At the DFT-LDA level, Co₂WAl (P4/mmm, no. 123) shows a unit cell volume of 46.65 Å³ and a number of atoms in the cell of 4.
At the DFT (r2SCAN) level, Cu2MgSiSe4 (I-42m) shows a unit cell volume (16 atoms) of 350.9 Å³ and a volume per atom of 21.93 Å³.
According to r2SCAN+rVV10, K₂Te₃ (Cmc2₁, no. 36) has a unit cell volume of 739.6 Å³ and a number of formula units Z of 4.
According to DFT (PBEsol), monoclinic NbTe2 (C2/m) has a unit cell volume of 451.2 Å³ and a number of atoms in the cell of 18.
According to DFT (PBEsol), Zr₂NbN₃ (P3̄m1, no. 164) has a unit cell volume (6 atoms) of 68.01 Å³ and a volume per atom of 11.34 Å³.
According to DFT (PBEsol), RuCoGa₂ (P4/mmm, no. 123) has a unit cell volume (4 atoms) of 50.03 Å³.
According to DFT (r2SCAN), Ca₅Ag (C2/m, no. 12) has a unit cell volume of 445.6 Å³ and a number of atoms in the cell of 12.
According to DFT (r2SCAN), monoclinic BaCO3 (P21/m) has a unit cell volume of 156.3 Å³ and a number of formula units Z of 2.
According to PET-OMat-S (machine-learned potential), Pt₂Ni₃GeSi₃ (Amm2, no. 38) has a unit cell volume (18 atoms) of 240.0 Å³.
According to hybrid DFT (HSE06), TiNF (Imma, no. 74) has a unit cell volume of 151.1 Å³ and a number of formula units Z of 4.
According to DFT (r2SCAN), MgPd₃In₂ (P3̄m1, no. 164) has a unit cell volume of 101.3 Å³, a number of atoms in the cell of 6 and a volume per atom of 16.89 Å³.
At the DFT (r2SCAN) level, ReAsO₆ (R3̄, no. 148) shows a unit cell volume (hexagonal axes) of 257.0 Å³, a number of formula units Z of 3 and a volume per atom of 10.71 Å³.
At the DFT (r2SCAN) level, LuHfF7 (P42mc) shows a unit cell volume (Z = 2) of 274.5 Å³ and a volume per atom of 15.25 Å³.
At the PET-OMat-S (machine-learned potential) level, MnGa₂ (I4/mmm, no. 139) shows a unit cell volume (Z = 2) of 82.43 Å³ and a volume per atom of 13.74 Å³.
According to PET-OMat-S+D3(BJ) (machine-learned potential), Al₃Ga₃N₅P (P1, no. 1) has a unit cell volume of 146.6 Å³ and a number of atoms in the cell of 12.
According to DFT (r2SCAN), ScZrRuZn (P4mm, no. 99) has a unit cell volume of 70.96 Å³ and a number of atoms in the cell of 4.